## rhombohedral Ru2AgCu4 (space group R3m, #160)
r2SCAN meta-GGA results
cell volume V (hexagonal axes): 274.9 Å³
number of atoms in the cell: 21
volume per atom: 13.09 Å³

## rhombohedral CaCN2 (calcium cyanamide) (space group R-3m, #166)
r2SCAN meta-GGA results
unit-cell volume (hexagonal axes): 173.5 Å³
number of formula units Z: 3
volume per atom: 14.46 Å³

## cubic ordered Cd0.75Zn0.25Se (space group P-43m, #215)
HSE06 hybrid DFT results
volume of the unit cell: 219.5 Å³
number of atoms in the cell: 8
volume per atom: 27.44 Å³

## triclinic Tl4Hf3O12 (space group P-1, #2)
r2SCAN meta-GGA results
unit cell volume (19 atoms): 251.0 Å³
volume per atom: 13.21 Å³